Computed values

Within hybrid DFT (HSE06), an interstitial iron atom in non-crystalline SiN<sub>1.333</sub> (remark: this method failed its lab check in oxides; a learned potential made the glass) is found to have a std. dev. of the +2/+1 charge transition level (above VBM, over sites) of 0.27 eV and a std. dev. of the +1/0 charge transition level (above VBM, over sites) of 0.14 eV. An iridium-for-germanium substitution in non-crystalline GeO<sub>2</sub> was studied in hybrid DFT (HSE06) (remark: this method failed its lab check; a learned potential made the glass), where its std. dev. of the +1/0 charge transition level (above VBM, over sites) equals 0.35 eV, its std. dev. of the 0/-1 charge transition level (above VBM, over sites) equals 0.39 eV and its std. dev. of the -1/-2 charge transition level (above VBM, over sites) equals 0.61 eV. Within hybrid DFT (HSE06), electrons trapped by the film itself in amorphous Al3O3N (remark: this method failed its lab check in oxides; a learned potential made the glass) is found to have a std. dev. of the -1/-2 charge transition level (above VBM, over sites) of 0.36 eV. Within hybrid DFT (HSE06), a boron-for-lanthanum substitution in non-crystalline La<sub>2</sub>O<sub>3</sub> (remark: this method failed its lab check; a learned potential made the glass; the carrier often lies away from the defect) is found to have a std. dev. of the +1/0 charge transition level (above VBM, over sites) of 0.22 eV and a std. dev. of the 0/-1 charge transition level (above VBM, over sites) of 0.18 eV. Within hybrid DFT (HSE06), an interstitial nitrogen atom in non-crystalline La<sub>2</sub>Si<sub>2</sub>O<sub>7</sub> (remark: this method failed its lab check; a learned potential made the glass) is found to have a std. dev. of the +1/0 charge transition level (above VBM, over sites) of 0.46 eV, a std. dev. of the 0/-1 charge transition level (above VBM, over sites) of 0.47 eV, a std. dev. of the -1/-2 charge transition level (above VBM, over sites) of 0.58 eV, a std. dev. of the -2/-3 charge transition level (above VBM, over sites) of 0.59 eV, a std. dev. of the +1/-1 charge transition level (above VBM, over sites) of 0.33 eV and a std. dev. of the 0/-2 charge transition level (above VBM, over sites) of 0.32 eV. Within hybrid DFT (HSE06), an interstitial carbon atom in non-crystalline AlN (remark: this method failed its lab check in oxides; a learned potential made the glass; often metastable) is found to have a std. dev. of the +3/+2 charge transition level (above VBM, over sites) of 0.43 eV and a std. dev. of the -2/-3 charge transition level (above VBM, over sites) of 0.77 eV. Within hybrid DFT (HSE06), an interstitial boron atom in non-crystalline ZrO<sub>2</sub> (remark: this method failed its lab check; a learned potential made the glass; the carrier often lies away from the defect) is found to have a std. dev. of the +3/+2 charge transition level (above VBM, over sites) of 0.12 eV and a std. dev. of the +2/+1 charge transition level (above VBM, over sites) of 0.48 eV. Within hybrid DFT (HSE06), C on Ga's site in amorphous InGaZnO4 (remark: this method failed its lab check; a learned potential made the glass; often metastable) is found to have a std. dev. of the +1/-1 charge transition level (above VBM, over sites) of 0.20 eV. Interstitial Cl in amorphous Ga2O3 was studied in hybrid DFT (HSE06) (remark: this method failed its lab check; a learned potential made the glass), where its std. dev. of the +1/0 charge transition level (above VBM, over sites) equals 0.32 eV, its std. dev. of the 0/-1 charge transition level (above VBM, over sites) equals 0.26 eV and its std. dev. of the +1/-1 charge transition level (above VBM, over sites) equals 0.28 eV. Electrons trapped by the film itself in non-crystalline SiO<sub>2</sub> was studied in hybrid DFT (HSE06) (remark: this method failed its lab check; a learned potential made the glass; HSE06 spreads holes too much in silica; often metastable), where its std. dev. of the 0/-1 charge transition level (above VBM, over sites) equals 0.20 eV. A beryllium-for-yttrium substitution in non-crystalline Y<sub>2</sub>O<sub>3</sub> was studied in hybrid DFT (HSE06) (remark: this method failed its lab check; a learned potential made the glass), where its std. dev. of the 0/-1 charge transition level (above VBM, over sites) equals 0.19 eV.